Calculated properties

When NpFe2Si2 (space group I4/mmm) is calculated with DFT-r2SCAN, the mean Bader basin volume (Np) is 19.9 Å³, the mean Bader basin volume (Fe) is 13.0 Å³ and the mean Bader basin volume (Si) is 16.3 Å³.

We ran PBEsol+DMFT on Co₆Ga₅Ge(010) surface (space group Cmmm) (12.1 Å thick film) and found that its largest lasting moment of a d shell in the paramagnet is 0.237 μB, its largest instantaneous moment of a d shell is 1.429 μB and its mass enhancement of the quasiparticles is 1.465.

We ran r²SCAN+rVV10 on Mn₂Sc₂S₅ (space group P4̄m2) and found that its density is 3.18 g/cm³, its energy above competing phases is 22 meV/atom and its cohesive energy is 5.12 eV/atom.

We ran r²SCAN+U+rVV10 on Cs₂VI₅ (space group Fmm2) and found that its electron density of states mass is 15 m_e, its effective density of conduction states at 300 K is 1.4e+21 per cm³, its distance to the next conduction band of its spin is 0.28 eV, its hole mass is 1.6 m_e, its hole density of states mass is 2.4 m_e and its effective density of valence states at 300 K is 9.3e+19 per cm³.

When Mg2CdZnTe4 (space group Pmm2) (+3.38% shear strain between [010] and [100]) is calculated with r²SCAN+D3(BJ)-ATM (remark: without LO-TO splitting), the highest zone-center phonon frequency is 270 cm-1.

We ran DFT-r2SCAN on Ce₄NS₃Cl₃(100) surface (space group Cmc2₁) (terminated by Cl (out of CeSCl) over CeS (out of CeSCl) and Ce₂NSCl, from the bulk band edges) and found that its surface ionization energy is 4.31 eV.

We ran DFT-r2SCAN on GaCrRhO₆ (space group P4₂nm) and found that its spin polarisation at Fermi level is 100 %.

We ran DFT-r2SCAN on Ti₃W₂MoB₄ (space group Amm2) and found that its interband ε2 (3 eV) is 17 and its interband ε2 (5 eV) is 12.

We ran DFT-r2SCAN on Na₃Tb₂DyS₆ (space group C2/m) (remark: 4f levels left out) and found that its calculated least direct gap is 2.99 eV.

When holes in MgHgZn2Se4 (space group I-42m) is calculated with HSE06 + spin-orbit coupling, the Seebeck coefficient at 900 K (doping 1e+18 per cm³) is 690 μV/K, the Seebeck coefficient at 900 K (doping 1e+19 per cm³) is 492 μV/K, the Seebeck coefficient at 900 K (doping 1e+20 per cm³) is 300 μV/K and the Seebeck coefficient at 900 K (doping 1e+21 per cm³) is 138 μV/K.

We ran DFT-r2SCAN on Ca3ZnAl3 (space group C2/m) and found that its unscreened plasma energy of free electrons is 3.20 eV, its least unscreened plasma energy over polarisations is 2.40 eV, its lowest plasmon is 11.78 eV, its plasmonic quality −ε1/ε2 at 633 nm is 0.50, its sunlight absorbed by an opaque piece is 39 % and its daylight through a 10 nm film is 33 %.

When ordered Mg₀.₂₅Zn₀.₇₅O (space group Cm) is calculated with DFT-r2SCAN, the bulk over shear modulus is 3.25, the longitudinal sound speed is 6.35 km/s, the transverse sound speed is 2.97 km/s, the mean sound speed is 3.34 km/s, the Debye temperature is 437 K and the minimum lattice thermal conductivity is 1.3 W/(m K).

When Ti₃Ge (100) on MgSiN₂ (010) is calculated with r²SCAN+rVV10, the shortest distance across is 1.88 Å and the interface dipole is 0.62 eV.

When PtGe₂ (space group Pnnm) is calculated with DFT-r2SCAN, the superconducting temperature at other mu star (0.10) is 1.0 K and the superconducting temperature at other mu star (0.16) is 0.23 K.

When a NdNbO₄ (110)/BaTe (100) heterostructure is calculated with r²SCAN+rVV10 with HSE06 band edges (remark: 4f levels left out), the valence offset (film less substrate) is -2.50 eV and the conduction offset (film less substrate) is 0.637 eV.

When Na₅AuO₂Se (space group P4/mmm) is calculated with DFT-r2SCAN, the mean electron effective mass is 0.85 m_e.

When Hf₆FeAl₂ (space group P6̄2m) is calculated with DFT-r2SCAN, the states at Fermi level with spin-orbit coupling is 0.86 per eV per atom and the cohesive energy with spin-orbit coupling is 5.59 eV/atom.

When Mg30NbVO32 (space group P4/mmm) is calculated with r²SCAN+U shifted to the HSE06 gap, the calculated onset above band gap is 1.99 eV, the onset of direct absorption at 10 per μm is 6.58 eV, the direct absorption at 589 nm is 0.00 per μm and the efficiency of an ideal solar cell 0.5 μm thick by direct absorption is 0.2 %.

We ran DFT-r2SCAN on CaPd₄Au₈ (space group I4/mmm) and found that its resistivity times mean free path along worst axis is 17.2 ×10⁻¹⁶ Ω m².

We ran DFT-r2SCAN on La₉Co₂In₃ (space group P3̄m1) and found that its formation energy is -0.33 eV/atom.

We ran DFT-r2SCAN on CsPt₄O₈ (space group R3̄m) and found that its resistivity times mean free path along worst axis is 406 ×10⁻¹⁶ Ω m² and its spin polarisation of current is 100 %.

When Ca₂CrNbO₆(001) surface (space group P2₁/c) (terminated by Ca₂O₂ over 2 O, from the bulk band edges) is calculated with r²SCAN+U, the surface ionization energy is 3.70 eV.

When an oxygen interstitial in zircon ScVO₄ (at the allowed chemical potentials that minimize its formation energy) is calculated with r²SCAN with HSE06 band edges, the formation energy with Fermi level at valence band top (charge +2) is 1.47 eV, the formation energy with Fermi level at valence band top (charge +1) is 1.67 eV, the formation energy with Fermi level at valence band top (charge 0) is 2.69 eV, the formation energy with Fermi level at valence band top (charge -1) is 5.78 eV and the formation energy with Fermi level at valence band top (charge -2) is 8.32 eV.

We ran DFT-r2SCAN on LuSb₂O₄Cl (space group P4/mmm) and found that its bulk modulus is 88 GPa.

We ran HSE06 + spin-orbit coupling on n-type conduction in ZnH₄C₄O₄ (space group C2/c) and found that its Seebeck coefficient at 300 K (doping 1e+18 per cm³) is -735 μV/K, its Seebeck coefficient at 300 K (doping 1e+19 per cm³) is -537 μV/K, its Seebeck coefficient at 300 K (doping 1e+20 per cm³) is -340 μV/K and its Seebeck coefficient at 300 K (doping 1e+21 per cm³) is -152 μV/K.

When K₂FeGe₃Se₈ (space group P2₁) is calculated with PBE0, the spin moment of Fe is 3.50 μB.

We ran r²SCAN+rVV10 on LaBO₃ (101) on Na₃As (101̄1) and found that its work of separation is 0.88 J/m², its shortest distance across is 2.22 Å and its interface dipole is 0.42 eV.

When P2/c LuTaO4(11-1) on Fm-3m SrTe(100) is calculated with r²SCAN+rVV10 with HSE06 band edges, the valence offset (film less substrate) is -3.38 eV and the conduction offset (film less substrate) is 0.13 eV.

When PdAg₆Zn₁₀ (space group P3̄1m) is calculated with DFT-r2SCAN, the colour CIELAB (L*) is 87, the colour CIELAB (a*) is 4, the colour CIELAB (b*) is 1 and the colour CIELAB (C*) is 4.

We ran r²SCAN+rVV10 on Tl₃InCr₂Se₆ (space group C2/m) and found that its resistivity times mean free path along worst axis is 486 ×10⁻¹⁶ Ω m² and its spin polarisation of current is 47 %.

When La₂IrPt₃Sb₄ (space group P4̄m2) is calculated with DFT-r2SCAN, the states at the Fermi level is 0.38 per eV per atom.

We ran DFT-PBEsol on Co₅Cu₂ (space group C2/m) and found that its density is 9.409 g/cm³, its mean distance to the nearest neighbour is 2.439 Å, its lattice constant a is 7.777 Å, its lattice constant b is 3.501 Å, its lattice constant c is 5.524 Å and its β of the conventional cell is 98.28 °.